HSE06 run on Ba₆NiCu intermetallic (space group P-31c) finished: ΔHf = 0.00 eV/atom
PBEsol run on SrRh2Zn2 (space group I4/mmm), (100) surface, 4.3 Å film finished: WF = 3.42 eV
revTPSS run on LiRa₂ReO₆ (lithium radium rhenium oxide) (space group Fm-3m) finished: volume per atom = 14.1 Å³/atom
r2SCAN run on IrPt gate electrode on Al₂O₃ (remark: a learned potential made the glass) finished: work function of the metal surface exposed by separating the interface = 5.316 eV, unrelaxed interfacial separation energy per unit area = 1.282 J/m^2
r2SCAN+rVV10 run on amorphous GeSeS (atomic ratio Ge:Se:S = 49:14:37) (remark: a learned potential made the glass; this method failed its lab check; its conductivities tend to be low) finished: thermal conductivity (Allen-Feldman, 300 K) = 0.235 W/(m K), thermal diffusivity D at T = 300 K = 0.150 mm²/s
r2SCAN+rVV10 run on Ba2ThTiS6 (space group C2/m) finished: me* (DOS) = 1.9 m0, Nc at 300 K = 6.7e+19 per cm³, energy separation to the next conduction band = 0.05 eV, effective hole mass = 1.2 m0, hole DOS mass mdh = 2.1 m0, effective valence band density of states (300 K) = 7.4e+19 per cm³
r2SCAN+SOC run on TaPd6Sb (space group P4/mmm) finished: ΔHf = -0.40 eV/atom
HSE06 run on Rb2RuF8 (space group C2/m) finished: computed band-gap energy = 3.51 eV
HSE06 + spin-orbit coupling run on rucklidgeite (PbBi2Te4) (space group R-3m), electrons finished: Seebeck coefficient S at T = 300 K and doping concentration 1e+18 cm⁻³ = -157 μV K⁻¹, Seebeck coefficient S at T = 300 K and doping concentration 1e+19 cm⁻³ = -109 μV K⁻¹, Seebeck coefficient S at T = 300 K and doping concentration 1e+20 cm⁻³ = -31 μV K⁻¹
r2SCAN+rVV10 shifted to the HSE06 gap run on Ba₂GaSe₄ (barium gallium selenide) (space group P2₁/c) finished: static refractive index n(0) = 2.35, ion-clamped dielectric constant = 5.51, index of refraction n for 589 nm light = 2.49, Δn (long-wavelength limit) = 0.067, double refraction for 589 nm light = 0.165, energy at which direct absorption first reaches 1 per micrometre = 1.96 eV
r2SCAN+rVV10 run on C₉H₃Cl₂NO₂S (space group C2/c) finished: ΔHf = -0.10 eV/atom
PET-OMat-S (machine-learned potential) run on TaPd2Ni (space group P4/mmm), -2.4% biaxial strain in the (001) plane finished: lowest ω_opt(Γ) (< 0 if imaginary) = 78.86 cm^-1
HSE06 run on CoPdNi₂ intermetallic (space group R-3m) (remark: doubtful: the cell isn't fully relaxed) finished: net magnetization = 0.90 Bohr magnetons per atom
r2SCAN+rVV10 run on K8CaTe6 (space group I-42m) finished: volume per atom = 36.4 Å³/atom
r2SCAN+rVV10 shifted to the HSE06 gap run on FrAlP2S7 (space group C2) finished: static refractive index n(0) = 2.17, ion-clamped dielectric constant = 4.73, index of refraction n for 589 nm light = 2.26, Δn (long-wavelength limit) = 0.151, double refraction for 589 nm light = 0.188, V-number = 19
r2SCAN+rVV10 run on P₂Se₆Sn (space group R3) finished: volume per atom = 26.0 Å³/atom